First-principles data

1. Fe3CuSi4 [R3, rhombohedral]: HSE (remark: another spin order may be lower) net moment 3.00 μB/formula unit
2. Y2ZnTe [Cmcm, orthorhombic]: r²SCAN+rVV10 net moment 0.43 μB/formula unit
3. NaFe2As2 [I4/mmm, tetragonal]: GGA-PBEsol magnetic moment per formula unit 0.00 μB
4. GaTiN [Pmmn, orthorhombic]: r²SCAN net moment 0.00 μB/formula unit